Y4SbPSe2 in No. 10 by r²SCAN+rVV10 -> elastic constant C46 23.1 GPa
In2TiF6 in C2/m, O substituting for F (site 1 of 2), 1 in 18 by r2SCAN meta-GGA -> total spin magnetic moment of the cell 1 μ_B, maximum site-projected spin moment 0.266 μ_B
CsNaPdSe2 in No. 44 by DFT (PBEsol) -> enthalpy of formation -0.79 eV atom⁻¹
In3Al3P2Sb4 in No. 156 by MACE-MPA-0 (machine-learned potential) -> lowest zone-center optical phonon frequency (negative if imaginary) 29.02 cm^-1
NaUF6 in Fm-3m by r²SCAN+U -> calculated direct band gap 3.04 eV, calculated band-gap energy (incl. SOC) 2.71 eV
Ag2PbZrCl8 in No. 2 by r²SCAN+rVV10 -> conduction-band effective mass 2.20 mₑ
Ni2Pt3Ag in P4/mmm by r2SCAN meta-GGA -> nickel site moment 1.04 μ_B
CaYPt2In4 in No. 38 by r2SCAN meta-GGA -> interband ε_2 at 0.5 eV 45, interband ε_2 at 0.75 eV 30, interband ε_2 at 1 eV 27, interband ε_2 at 1.25 eV 22, interband ε_2 at 1.5 eV 22, interband ε_2 at 2 eV 21
BaUO4 (barium uranate) in No. 57 by r2SCAN meta-GGA -> position of the strongest infrared absorption band 441 cm^-1, band strength A of the most intense IR absorption 1300 km/mol, sum of infrared (IR) band intensities 5897 km/mol, highest polar LO phonon frequency 812 cm^-1
La3Ta2N5Se2 in No. 139 by r2SCAN meta-GGA -> electric field gradient (EFG) V_zz at tantalum nuclei 36.7 ×10²¹ V/m², electric field gradient asymmetry η at the tantalum nucleus 0.00, absolute value of the nuclear quadrupole coupling constant of tantalum 2816 MHz, max. NQR freq. (Ta) 604 MHz, electric field gradient (EFG) V_zz at selenium nuclei 6.68 ×10²¹ V/m², electric field gradient asymmetry η at the selenium nucleus 0.00
RbAl3P6O20 in No. 20 by r2SCAN meta-GGA -> average Bader volume of Rb 27.5 Å³, average Bader volume of Al 3.3 Å³, average Bader volume of P 2.8 Å³, average Bader volume of O 16.3 Å³
LaPO4 (lanthanum phosphate) in No. 63 by r2SCAN meta-GGA -> vibrational free energy F_vib at T = 50 K 84 meV/atom, vibrational free energy F_vib at T = 100 K 82 meV/atom, vibrational free energy F_vib at T = 200 K 73 meV/atom, vibrational free energy F_vib at T = 298 K 57 meV/atom, vibrational free energy F_vib at T = 600 K -26 meV/atom, vibrational free energy F_vib at T = 1000 K -187 meV/atom